Computed values

orthorhombic AuSn4Sb in #63 by DFT (r2SCAN) => mean Bader charge (Au) -0.77 e, mean Bader charge (Sn) 0.21 e, mean Bader charge (Sb) -0.05 e